First-principles data

Negative charge carriers (e⁻) in HgSbAs (space group R3m) was studied in HSE06+SOC, where its S at carrier concentration 1e+18 cm⁻³ and T = 300 K equals -18 uV/K, its S at carrier concentration 1e+19 cm⁻³ and T = 300 K equals -18 uV/K, its S at carrier concentration 1e+20 cm⁻³ and T = 300 K equals -18 uV/K and its S at carrier concentration 1e+21 cm⁻³ and T = 300 K equals -21 uV/K.
Within rVV10, C20H10N4S2 (space group P-1) is found to have a CBM effective mass of 2.10 mₑ.
Within r2SCAN+rVV10, KAs4O6I (space group P6/mmm) (at a temperature of 300 K) is found to have a median mean free path (MFP) of heat-conducting phonons of 5.5 nm, a v_median of heat-carrying phonons of 3.0 km/s and a median τph (heat carriers) of 2.1 ps.
The (110) surface of chalcopyrite CdGeP2 (space group I-42d) (ending in P over CdGe, from the bulk band edges) was studied in HSE06, where its E_vac − E_VBM equals 5.57 eV.
Ce2Ac3UN6 (space group C2/m) was studied in r²SCAN, where its mean Bader basin volume V_Bader of Ce equals 18.6 Å^3, its mean Bader basin volume V_Bader of Ac equals 24.0 Å^3, its mean Bader basin volume V_Bader of U equals 16.5 Å^3 and its mean Bader basin volume V_Bader of N equals 14.9 Å^3.
Within HSE06, a random alloy of Lu2RuTiO7 (space group Fd-3m) is found to have a calculated bandgap energy of 2.03 eV.
Within rVV10, Ge2H8NO2P (space group P21/c) (remark: doubtful: it relaxed to a cell whose proportions differ from the given one's by over 8%) is found to have a lowest zone-center optical phonon frequency (negative if imaginary) of 28.89 cm^-1.
Within r2SCAN+rVV10, La6RhCl11 (space group C2/m) is found to have a hole effective mass along c of 1.8 mₑ, a mh* normal to the bc plane of 34 mₑ and a mh* (∥ b) of 44 mₑ.
NbMo2Cu (space group P4/mmm) was studied in HISS, where its DOS near EF (about ±0.2 eV) equals 0.552 states/eV per atom and its Fermi velocity averaged over the Fermi surface equals 6.191 10⁵ m/s.
Within r2SCAN+SOC, FeNiIrZn (space group I-4m2) is found to have a MAE/V of 3.15 MJ/m³, an anisotropy energy E_ani of 0.50 meV per magnetic atom, an anisotropy field of 8.0 T, a magnetic hardness parameter κ of 2.02, an upper limit of the energy product of 194 kJ/m³ and a spin magnetisation of 0.99 T.
Ba3Ga2Si2 (space group Immm) was studied in r²SCAN, where its imaginary part of the interband dielectric function at 0.5 eV equals 5.6, its imaginary part of the interband dielectric function at 0.75 eV equals 8.4, its imaginary part of the interband dielectric function at 1 eV equals 11, its imaginary part of the interband dielectric function at 1.25 eV equals 12, its imaginary part of the interband dielectric function at 1.5 eV equals 12 and its imaginary part of the interband dielectric function at 2 eV equals 13.
Within r²SCAN, Co2CuGe3 (space group P21/c) is found to have a net spin moment of 0.00 μB per atom.
Within r²SCAN, Sr2Ag4GaSn3 (space group P-4m2) is found to have an imaginary part of the interband dielectric function at 0.5 eV of 60, an imaginary part of the interband dielectric function at 0.75 eV of 39, an imaginary part of the interband dielectric function at 1 eV of 24, an imaginary part of the interband dielectric function at 1.25 eV of 23, an imaginary part of the interband dielectric function at 1.5 eV of 15 and an imaginary part of the interband dielectric function at 2 eV of 7.1.
Within rVV10, C6H2F4O2 (space group P21/c) (under 1.5 GPa) is found to have a calculated bandgap energy of 2.65 eV.
Within r²SCAN, a (5 2 0)-oriented surface of UO3 (space group P212121) is found to have a surface energy γ of 0.73 J/m2.
Sr4IrS6 (space group R-3c) was studied in r²SCAN, where its mean atomic volume equals 24.0 A^3/atom.
Within r2SCAN+rVV10 shifted to the HSE06 gap, CsNaAl2Br8 (space group R-3) is found to have a real part of the refractive index at 589 nm with the electric field perpendicular to c of 1.78 and a n (E ∥ c, λ = 589 nm) of 1.77.
Sr2ZnGe2O7 (space group P-421m) was studied in r²SCAN (remark: signs depend on the cell's orientation), where its electro-optic tensor element r41 equals 0.84 pm/V and its electro-optic tensor element r63 equals 0.02 pm/V.
Within r²SCAN, a disordered solid solution of Nb2.25Ta0.75B4 (space group Immm) is found to have a mixing energy of -1.7 meV atom⁻¹, an enthalpic interaction parameter of -0.021 eV per shared site, a volumetric mass density of 8.84 g/cm3 and an excess volume over the linear Vegard interpolation between end members of 0.0 %.
Within HSE06, Cs2MgI4 (space group I4/mmm) is found to have a harmonic mean of the directional hole effective masses of 0.903 mₑ.
Within PBEsol, Fe8Pt (space group I4/mmm) is found to have an ωp for majority-spin electrons of 4.9 eV, a majority-spin DOS at EF of 0.56 per eV per atom, a majority-spin electron–phonon coupling constant λ of 0.23, a majority-spin transport electron-phonon coupling constant of 0.25, a plasma frequency of the minority-spin carriers of 2.6 eV and a minority-spin electronic density of states N_↓(EF) of 0.38 per eV per atom.
PtCu3Al (space group Imm2) (shear strain of +2.25% between the [001] and [100] directions) was studied in PBEsol, where its DOS near EF (about ±0.2 eV) equals 0.311 states/eV per atom, its E(ε) − E(0) equals 1.057 meV atom⁻¹ and its shearing stress equals 1.188 GPa.
Within r²SCAN, K2NaAuF6 (space group Fm-3m) (remark: doubtful: a missing or small moment may come from starting with too little spin, or none) is found to have a DOS near EF (about ±0.2 eV) of 0.912 states/eV per atom.
Within r2SCAN+rVV10, SbPS (space group P1) is found to have a monolayer thickness between outermost atomic centers of 2.70 Å, a bulk interlayer spacing of 5.19 Å and a min. interlayer contact length of 3.39 Å.